First-principles data

orthorhombic Ba2Pt5Ag5 [#47] by r2SCAN => average interband contribution to Im(ε) in the 800–2500 nm range 15
monoclinic TaOI2Cl [#12], light: lamp, lifetime: 1, gap: HSE06, bands: semilocal by HSE06, with r²SCAN's spin-orbit correction => computed cell absorber Eg 2.11 eV
hexagonal Sc5Ge3S [#193] by r2SCAN => elastic constant C11 218 GPa, elastic constant C12 50.9 GPa, elastic constant C13 44.4 GPa, elastic constant C33 147 GPa, elastic constant C44 59.7 GPa
La3Ir7Pd2 [R-3m] by r2SCAN => nearest-neighbour Ir–Ir distance 2.67 Å, minimum Ir–Pd interatomic distance 2.69 Å, minimum La–Ir interatomic distance 3.08 Å, minimum La–Pd interatomic distance 3.10 Å
monoclinic AlB12C2 [#8] by r²SCAN and HSE06 => wavenumber of the most intense infrared band 1111 cm^-1, absolute infrared intensity of the most intense band 714 km/mol, total IR intensity 4610 km/mol, max. polar LO freq. 1185 cm^-1
trigonal ZrMo3Se2Te6 [#156] by rev-vdW-DF2 => N(E) within ~0.4 eV of EF 0.319 states/eV per atom
orthorhombic ZrVPd2Si4 [#47] by PET-OMAD-S (machine-learned potential) => volume 14 A^3/atom
trigonal neptunium trihydride [#164], strontium dopant on a neptunium site (SrNp), 1/12 substitution by r2SCAN (remark: doubtful: it includes the strain energy of another functional's geometry) => substitution energy E_sub 0.3 eV
orthorhombic Fe4Ni3Si [#71] by r2SCAN => elastic constant C44 97.3 GPa, elastic constant C55 112 GPa, elastic constant C66 90.0 GPa
monoclinic bismuth phosphate [#15], (20-1) face by r2SCAN (remark: perhaps lowered by a distortion) => surface energy 0.5 J/m^2
monoclinic Cu2InAlO4 [#12] by LC-ωPBE+SOC => computed E_gap 7.9 eV
tetragonal Ca2PdGa7 [#115] by r²SCAN+DMFT at 600 K with a fixed double counting, paramagnetic => paramagnetic DMFT band gap 0.0 eV, DMFT mass enhancement 1.00, linear specific-heat coefficient γ (DMFT, per f.u.) 8.4 mJ/(mol K²), highest DMFT-calculated instantaneous local moment along the quantization axis 0.70 Bohr magnetons, maximum persistent local magnetic moment along one axis in the paramagnetic state (DMFT) 0.02 Bohr magnetons
rhombohedral Ru3RhCo3 [#160] by r2SCAN => computed E_gap 0.0 eV
rhombohedral InGaGe2Te [#160] by r²SCAN+rVV10 => magnetic moment 0.0 Bohr magnetons per atom
RaSnS2 [P21/c], 119Sn Mössbauer spectrum by r²SCAN+rVV10 => tin isomer shift referenced to SnO2 or CaSnO3 2.80 mm/s, quadrupole splitting ΔEQ of Sn 1.63 mm/s, Sn-site Vzz -19.3 ×10²¹ V/m², ηQ(Sn) 0.34
orthorhombic Ca2YRh [#38] by r²SCAN+rVV10 => spectral width of the indefinite-permittivity range 0.00 eV, average interband contribution to Im(ε) in the 800–2500 nm range 35
AgZnPS4 [I-4] by r2SCAN => constant-volume specific heat (Cv, 298 K) 0.458 kJ/(kg K)
orthorhombic AgLaY [#63] by r2SCAN => formation energy from the elements -0.2 eV atom⁻¹
monoclinic cesium diuranate [#12] by r2SCAN (remark: without LO-TO splitting) => top zone-centre optical mode 771 cm^-1
monoclinic Cd3O2Cl2 [#14], mobile electrons by HSE06 + SOC => absolute Seebeck coefficient S(T = 900 K) at doping level N = 1e+18 cm⁻³ -462 uV/K, absolute Seebeck coefficient S(T = 900 K) at doping level N = 1e+19 cm⁻³ -268 uV/K, absolute Seebeck coefficient S(T = 900 K) at doping level N = 1e+20 cm⁻³ -104 uV/K
triclinic Zn2SeTe [#1], arsenic dopant on a selenium site (AsSe) (site 1 of 2), 1/8 substitution by HSE06 => computed largest energy gap near the Fermi level 1.947 eV, computed E_gap (HOMO-LUMO) 0.000 eV [measured: undoped ZnSe0.5Te0.5 (alloy, F-43m): band gap = 2.12 eV]
monoclinic CaMnF5 [#15] by r²SCAN+U => Pugh ratio (K/G) 2.86, longitudinal sound velocity 5.90 km s⁻¹, shear-wave speed cs 2.88 km s⁻¹, average sound speed v_avg 3.24 km s⁻¹, TD 395 K, minimum lattice contribution to the thermal conductivity 1.1 W/m·K
amorphous 63SiO2·26.5SrO·10.5Al2O3 by r²SCAN+rVV10 (remark: a learned potential made the glass) => κ_min (Cahill-Pohl, 300 K) 0.94 W/m·K, Cahill minimum lattice thermal conductivity κ_min at high temperature 1.1 W/m·K, longitudinal wave velocity 5.26 km s⁻¹, shear wave speed 2.97 km s⁻¹
monoclinic RbKO6 [#12] by AM05 => formation energy from the elements -0.8 eV atom⁻¹
orthorhombic Mg5ZrPd6 [#71], (011) face, a half layer of Mg termination above Pd, Mg, Pd, Mg, Pd and Zr by r2SCAN => direction-averaged surface stress (tensile positive) 1.1 N/m
orthorhombic CeNiAlGa3 [#63], using the CeNiAlSi3 cell parameters by r2SCAN => N(E) within ~0.4 eV of EF 1.101 states/eV per atom
orthorhombic SrBi2Ta2O9(100) with a cubic Na2O(110) overlayer, coincidence cell 2 by r²SCAN+rVV10 => minimum interfacial distance 2.13 Å
P-3m1 BaMg2P2(10-11) on Fm-3m GeTe(100), fit 3 by r²SCAN+rVV10 => work of separation (WoS) 0.636 J/m^2, minimum interfacial distance 2.54 Å, interfacial dipole -1.42 eV
Li2Ba2ZrS5 [C2/m], +0.5% biaxial strain in the (001) plane by PBEsol (remark: doubtful) => mean electronic dielectric constant ε∞ 6.234, zero-frequency electronic refractive index (directional average) 2.497
tetragonal MgZn4SSe4 [#119], uniaxial [001] strain of +2% by PBEsol => lowest zone-center optical phonon frequency (negative if imaginary) 45.94 cm^-1
monoclinic Ba3In2P4 [#15] by r²SCAN + SOC => σ/τ (undoped, 900 K) 0.00076 ×10¹⁸ per Ω m s
rhombohedral Tl3MoF6 [#166] by HSE06 => computed min. direct gap 1.84 eV